Computed values

r²SCAN+rVV10 gives As incorporated on the Sn sublattice in hexagonal Pt2Zn3Sn2 (P63/mmc, no. 194) (substituted fraction x = 1/12) a DOS within ~0.4 eV of EF of 0.255 states/eV per atom.

DFT-HSE06 gives trigonal Si3GeSn2 (P3m1, no. 156) (biaxially strained by -3% in the (0001) plane, cell otherwise fixed) a DOS within ~0.4 eV of EF of 0.122 states/eV per atom.

vdW-DF2 predicts that tetragonal BaMg2CuIn (I4mm, no. 107) has a DOS within ~0.4 eV of EF of 0.747 states/eV per atom.

DFT-HSE06 gives monoclinic LaMg2As2 (C2/m, no. 12) a DOS within ~0.4 eV of EF of 0.272 states/eV per atom.